Simulation summary

r²SCAN+U predicts that hexagonal elpasolite Cs2NaCrF6 has a ⟨γ⟩_Wulff of 0.33 J/m², a dominant facet family's share of the equilibrium crystal shape (ECS) area of 84 %, a flatness of the Wulff polyhedron of 1, a crystal elongation from the Wulff construction of 1.47 and an energy of formation for a particle 5 nanometres in size of -3.087 eV per atom.